{"formula": "gammaII-lithium iron orthosilicate", "xc": "r²SCAN+U", "EFG V_zz (Si) [×10²¹ V/m²]": -0.36, "quadrupole asymmetry parameter for silicon": 0.23}
{"formula": "Sc₄CoGe₈", "sg": "Pmm2", "xc": "DFT (r2SCAN)", "EFG V_zz (Co) [×10²¹ V/m²]": 0.59, "quadrupole asymmetry parameter for cobalt": 0.61, "magnitude of C_Q(Co) [MHz]": 6.02, "frequency of the uppermost Co NQR line [MHz]": 1.24}
{"formula": "CaPdF₆", "sg": "R3̄m", "xc": "DFT (r2SCAN)", "EFG V_zz (Ca) [×10²¹ V/m²]": 0.29, "quadrupole asymmetry parameter for calcium": 0.00, "magnitude of C_Q(Ca) [MHz]": 0.287, "frequency of the uppermost Ca NQR line [MHz]": 0.062, "EFG V_zz (F) [×10²¹ V/m²]": 21.0, "quadrupole asymmetry parameter for fluorine": 0.31}
{"formula": "tin oxalate (SnC₂O₄)", "sg": "C2/c", "xc": "r²SCAN+rVV10", "EFG V_zz (Sn) [×10²¹ V/m²]": -22.3, "quadrupole asymmetry parameter for tin": 0.35, "EFG V_zz (C) [×10²¹ V/m²]": 3.70, "quadrupole asymmetry parameter for carbon": 0.35}
{"formula": "Ca₂NiAsN", "sg": "P4/mmm", "xc": "DFT (r2SCAN)", "EFG V_zz (Ca) [×10²¹ V/m²]": -2.69, "quadrupole asymmetry parameter for calcium": 0.77, "magnitude of C_Q(Ca) [MHz]": 2.66, "frequency of the uppermost Ca NQR line [MHz]": 0.533, "EFG V_zz (Ni) [×10²¹ V/m²]": -2.78, "quadrupole asymmetry parameter for nickel": 0.00}
{"formula": "La₂Pd₂Sb", "sg": "P4/mbm", "xc": "DFT (r2SCAN)", "EFG V_zz (La) [×10²¹ V/m²]": -4.77, "quadrupole asymmetry parameter for lanthanum": 0.32, "magnitude of C_Q(La) [MHz]": 23.8, "frequency of the uppermost La NQR line [MHz]": 5.04, "EFG V_zz (Pd) [×10²¹ V/m²]": 13.2, "quadrupole asymmetry parameter for palladium": 0.22}
{"formula": "Fr₃LaF₆", "sg": "C2/m", "xc": "DFT (r2SCAN)", "EFG V_zz (La) [×10²¹ V/m²]": -2.83, "quadrupole asymmetry parameter for lanthanum": 0.95, "magnitude of C_Q(La) [MHz]": 14.1, "frequency of the uppermost La NQR line [MHz]": 2.72}
{"formula": "K3Ni(CO3)(PO4)", "sg": "Pmmn", "xc": "r²SCAN+U", "EFG V_zz (Ni) [×10²¹ V/m²]": 1.12, "quadrupole asymmetry parameter for nickel": 0.18, "magnitude of C_Q(Ni) [MHz]": 4.40, "frequency of the uppermost Ni NQR line [MHz]": 2.21, "EFG V_zz (C) [×10²¹ V/m²]": 2.85, "quadrupole asymmetry parameter for carbon": 0.17}
{"formula": "TiRuRhPt", "sg": "Pmmm", "xc": "DFT (r2SCAN)", "EFG V_zz (Ti) [×10²¹ V/m²]": 0.54, "quadrupole asymmetry parameter for titanium": 0.46, "magnitude of C_Q(Ti) [MHz]": 3.25, "frequency of the uppermost Ti NQR line [MHz]": 0.680, "quadrupole asymmetry parameter for ruthenium": 0.78}
{"formula": "Na2CeScCl8", "sg": "P2/m", "xc": "r²SCAN+U", "EFG V_zz (Na) [×10²¹ V/m²]": 0.62, "quadrupole asymmetry parameter for sodium": 0.04, "magnitude of C_Q(Na) [MHz]": 1.56, "frequency of the uppermost Na NQR line [MHz]": 0.778, "EFG V_zz (Sc) [×10²¹ V/m²]": -2.98, "quadrupole asymmetry parameter for scandium": 0.23}
{"formula": "CuNiPt2O6", "sg": "Cmmm", "xc": "r²SCAN+U", "EFG V_zz (Cu) [×10²¹ V/m²]": -21.3, "quadrupole asymmetry parameter for copper": 0.02, "magnitude of C_Q(Cu) [MHz]": 113, "frequency of the uppermost Cu NQR line [MHz]": 56.6, "EFG V_zz (Ni) [×10²¹ V/m²]": -17.3, "quadrupole asymmetry parameter for nickel": 0.01}
{"formula": "Tl₃Ca₂HgF₉", "sg": "P3̄m1", "xc": "DFT (r2SCAN)", "EFG V_zz (Ca) [×10²¹ V/m²]": -0.25, "quadrupole asymmetry parameter for calcium": 0.00, "magnitude of C_Q(Ca) [MHz]": 0.251, "frequency of the uppermost Ca NQR line [MHz]": 0.054}
{"formula": "Na2Mn2PdO6", "sg": "C2/m", "xc": "r²SCAN+U", "EFG V_zz (Na) [×10²¹ V/m²]": -1.16, "quadrupole asymmetry parameter for sodium": 0.63, "magnitude of C_Q(Na) [MHz]": 2.91, "frequency of the uppermost Na NQR line [MHz]": 1.55, "EFG V_zz (Mn) [×10²¹ V/m²]": 2.16, "quadrupole asymmetry parameter for manganese": 0.27}
{"formula": "Mg2MnRh9", "sg": "P4/mmm", "xc": "DFT (r2SCAN)", "EFG V_zz (Mg) [×10²¹ V/m²]": 0.04, "EFG V_zz (Mn) [×10²¹ V/m²]": -0.65, "quadrupole asymmetry parameter for manganese": 0.00, "magnitude of C_Q(Mn) [MHz]": 5.18, "frequency of the uppermost Mn NQR line [MHz]": 1.56}
{"formula": "YAuOS", "sg": "P222₁", "xc": "DFT (r2SCAN)", "EFG V_zz (S) [×10²¹ V/m²]": -9.75, "quadrupole asymmetry parameter for sulfur": 0.58, "magnitude of C_Q(S) [MHz]": 16.4, "frequency of the uppermost S NQR line [MHz]": 8.64}
{"formula": "CsRb₂Ca₂Br₇", "sg": "I4/mmm", "xc": "r²SCAN+rVV10", "EFG V_zz (Cs) [×10²¹ V/m²]": 1.13, "quadrupole asymmetry parameter for cesium": 0.00, "magnitude of C_Q(Cs) [MHz]": 0.093, "frequency of the uppermost Cs NQR line [MHz]": 0.020, "EFG V_zz (Rb) [×10²¹ V/m²]": -2.17, "quadrupole asymmetry parameter for rubidium": 0.00}
{"formula": "LiSbOS", "sg": "Pca21", "xc": "r²SCAN+rVV10", "EFG V_zz (S) [×10²¹ V/m²]": -13.0, "quadrupole asymmetry parameter for sulfur": 0.42, "magnitude of C_Q(S) [MHz]": 21.8, "frequency of the uppermost S NQR line [MHz]": 11.2}
{"formula": "Co3Ni", "sg": "P63/mmc", "xc": "DFT (r2SCAN)", "EFG V_zz (Co) [×10²¹ V/m²]": 0.47, "quadrupole asymmetry parameter for cobalt": 0.84, "magnitude of C_Q(Co) [MHz]": 4.79, "frequency of the uppermost Co NQR line [MHz]": 0.949}
{"formula": "LaZnFeTiO6", "sg": "Pc", "xc": "r²SCAN+U", "EFG V_zz (La) [×10²¹ V/m²]": 11.6, "quadrupole asymmetry parameter for lanthanum": 0.59, "magnitude of C_Q(La) [MHz]": 57.7, "frequency of the uppermost La NQR line [MHz]": 11.9, "EFG V_zz (Zn) [×10²¹ V/m²]": 11.7, "quadrupole asymmetry parameter for zinc": 0.51}
{"formula": "K₂VI₄Br₂", "sg": "C2/m", "xc": "r²SCAN+U+rVV10", "EFG V_zz (Br) [×10²¹ V/m²]": 18.5, "quadrupole asymmetry parameter for bromine": 0.02, "magnitude of C_Q(Br) [MHz]": 138, "frequency of the uppermost Br NQR line [MHz]": 69.2}
{"formula": "W₂Ir₂PtB₅", "sg": "Imm2", "xc": "DFT (r2SCAN)", "EFG V_zz (W) [×10²¹ V/m²]": 11.2, "quadrupole asymmetry parameter for tungsten": 0.30}
{"formula": "TiMn₄Pt₁₅", "sg": "P4/mmm", "xc": "DFT (r2SCAN)", "EFG V_zz (Ti) [×10²¹ V/m²]": -0.39, "quadrupole asymmetry parameter for titanium": 0.00, "magnitude of C_Q(Ti) [MHz]": 2.31, "frequency of the uppermost Ti NQR line [MHz]": 0.495}
{"formula": "ordered SrGa₀.₅Al₃.₅", "sg": "P4̄m2", "xc": "DFT (r2SCAN)", "EFG V_zz (Sr) [×10²¹ V/m²]": 1.64, "quadrupole asymmetry parameter for strontium": 0.34, "magnitude of C_Q(Sr) [MHz]": 12.1, "frequency of the uppermost Sr NQR line [MHz]": 2.00, "EFG V_zz (Ga) [×10²¹ V/m²]": -5.57, "quadrupole asymmetry parameter for gallium": 0.00}
{"formula": "Ta₄AuSiC₂", "sg": "P6̄m2", "xc": "DFT (r2SCAN)", "EFG V_zz (Si) [×10²¹ V/m²]": -4.19, "quadrupole asymmetry parameter for silicon": 0.00}
{"formula": "Ba₂Pd₄GeSb₃", "sg": "P4̄m2", "xc": "DFT (r2SCAN)", "EFG V_zz (Ba) [×10²¹ V/m²]": 1.33, "quadrupole asymmetry parameter for barium": 0.64, "magnitude of C_Q(Ba) [MHz]": 7.61, "frequency of the uppermost Ba NQR line [MHz]": 4.06, "EFG V_zz (Ge) [×10²¹ V/m²]": -11.5, "quadrupole asymmetry parameter for germanium": 0.00}
{"formula": "Sr₂Mg₂Al₁₅", "sg": "R3̄m", "xc": "DFT (r2SCAN)", "EFG V_zz (Sr) [×10²¹ V/m²]": 1.21, "quadrupole asymmetry parameter for strontium": 0.00, "magnitude of C_Q(Sr) [MHz]": 8.89, "frequency of the uppermost Sr NQR line [MHz]": 1.48, "EFG V_zz (Mg) [×10²¹ V/m²]": 0.16, "quadrupole asymmetry parameter for magnesium": 0.00}
{"formula": "BaFe₄O₇", "sg": "P6₃/m", "xc": "r²SCAN+U", "EFG V_zz (Ba) [×10²¹ V/m²]": -15.7, "quadrupole asymmetry parameter for barium": 0.00, "magnitude of C_Q(Ba) [MHz]": 89.5, "frequency of the uppermost Ba NQR line [MHz]": 44.8}
{"formula": "V₁₁CrB₈", "sg": "P2/m", "xc": "DFT (r2SCAN)", "EFG V_zz (Cr) [×10²¹ V/m²]": 1.50, "quadrupole asymmetry parameter for chromium": 0.43, "magnitude of C_Q(Cr) [MHz]": 5.46, "frequency of the uppermost Cr NQR line [MHz]": 2.81}
{"formula": "Mn₃Co₄Ga", "sg": "I4/mmm", "xc": "DFT (r2SCAN)", "EFG V_zz (Co) [×10²¹ V/m²]": 0.56, "quadrupole asymmetry parameter for cobalt": 0.25, "magnitude of C_Q(Co) [MHz]": 5.67, "frequency of the uppermost Co NQR line [MHz]": 1.21, "EFG V_zz (Ga) [×10²¹ V/m²]": 0.15, "quadrupole asymmetry parameter for gallium": 0.00}
{"formula": "Ba₈Rh₂Au", "sg": "C2/m", "xc": "r²SCAN+rVV10", "EFG V_zz (Rh) [×10²¹ V/m²]": 4.37, "quadrupole asymmetry parameter for rhodium": 0.54}
{"formula": "GdPoI", "sg": "Pmmn", "xc": "r²SCAN+rVV10", "EFG V_zz (Gd) [×10²¹ V/m²]": 4.77, "quadrupole asymmetry parameter for gadolinium": 0.05, "magnitude of C_Q(Gd) [MHz]": 146, "frequency of the uppermost Gd NQR line [MHz]": 73.2, "EFG V_zz (Po) [×10²¹ V/m²]": 5.38, "quadrupole asymmetry parameter for polonium": 0.71}
{"formula": "Hf(BH4)4", "sg": "P-43m", "xc": "r²SCAN+rVV10", "EFG V_zz (Hf) [×10²¹ V/m²]": 0.00, "EFG V_zz (B) [×10²¹ V/m²]": -1.33, "quadrupole asymmetry parameter for boron": 0.00, "magnitude of C_Q(B) [MHz]": 1.31, "frequency of the uppermost B NQR line [MHz]": 0.653}